DFT results

Q: What does PBEsol give for NiFe (space group No. 51)?
A: The unit cell volume is 43.10 Å³, the number of atoms in the cell is 4 and the volume per atom is 10.78 Å³.

Q: What does HSE06 give for BaLaFeSnO6 (space group No. 7) (remark: not the ground state)?
A: The unit cell volume (Z = 2) is 262.7 Å³.

Q: What does r2SCAN give for Sr2CaBN3 (space group No. 123)?
A: The unit cell volume (7 atoms) is 115.7 Å³.

Q: What does vdW-DF3-opt2 give for Zr4NiGe (space group I422)?
A: The unit cell volume (12 atoms) is 226.2 Å³.

Task: estimate the PBE result for Li3PS4 (space group No. 121).
Answer: unit cell volume (16 atoms) 319.9 Å³

Task: estimate the r2SCAN result for BaSF (space group No. 12).
Answer: unit cell volume 273.7 Å³, number of atoms in the cell 12 and volume per atom 22.81 Å³

Q: What does r2SCAN give for MgZn4S4Se (space group Imm2)?
A: The unit cell volume is 415.7 Å³ and the number of formula units Z is 2.

Q: What does r2SCAN give for Pd2CuIn (space group No. 139)?
A: The unit cell volume is 121.8 Å³, the number of atoms in the cell is 8 and the volume per atom is 15.22 Å³.

Q: What does r2SCAN give for Y2PdPt2 (space group No. 127)?
A: The unit cell volume is 207.8 Å³, the number of atoms in the cell is 10 and the volume per atom is 20.78 Å³.

Task: estimate the PBEsol result for Cu2CaSiTe4 (space group No. 42).
Answer: unit cell volume 918.9 Å³ and number of formula units Z 4

Task: estimate the r2SCAN result for Ag6GeSO8 (space group No. 141).
Answer: unit cell volume (64 atoms) 890.3 Å³

Task: estimate the r2SCAN result for TaMoRuPt (space group Pmmm).
Answer: unit cell volume 61.32 Å³, number of formula units Z 1 and volume per atom 15.33 Å³

Q: What does PET-OMat-S (machine-learned potential) give for CrTlF6 (space group No. 148)?
A: The unit cell volume (hexagonal axes) is 444.9 Å³ and the number of atoms in the cell is 24.

Q: What does HSEsol give for Ca2ScPt7P3 (space group No. 119)?
A: The unit cell volume is 430.6 Å³ and the number of atoms in the cell is 26.

Task: estimate the r2SCAN result for CaMgCo2O6 (space group C2/c).
Answer: unit cell volume (40 atoms) 478.8 Å³

Task: estimate the PBE result for CaMnN2 (space group P63/mmc).
Answer: unit cell volume 87.38 Å³ and number of atoms in the cell 8

Task: estimate the r2SCAN+rVV10 result for AlSiS (space group R-3m).
Answer: unit cell volume (hexagonal axes) 385.7 Å³ and number of atoms in the cell 18

Task: estimate the r2SCAN result for Cu7O6 (space group R-3m).
Answer: unit cell volume (hexagonal axes, 39 atoms) 499.2 Å³ and volume per atom 12.80 Å³

Task: estimate the r2SCAN+rVV10 result for Cs2BiSb (space group No. 19).
Answer: unit cell volume (16 atoms) 765.8 Å³ and volume per atom 47.86 Å³

Task: estimate the r2SCAN+D3(BJ) result for NiTe (space group No. 160).
Answer: unit cell volume (hexagonal axes, Z = 6) 248.3 Å³ and volume per atom 20.69 Å³

Task: estimate the PET-MAD-S 1.6 (machine-learned potential) result for Pd3NiSn2Sb6 (space group R-3).
Answer: unit cell volume (hexagonal axes, Z = 3) 814.0 Å³

Q: What does r2SCAN give for Fe2AlO4 (space group No. 74) (remark: not the ground state)?
A: The unit cell volume is 284.5 Å³ and the number of formula units Z is 4.

Task: estimate the PBE result for ordered Ga0.6Al0.4As0.8P0.2 (space group No. 8).
Answer: unit cell volume 465.2 Å³ and number of atoms in the cell 20

Task: estimate the PBEsol result for Mo2GaC (space group P-6m2).
Answer: unit cell volume 51.21 Å³ and number of formula units Z 1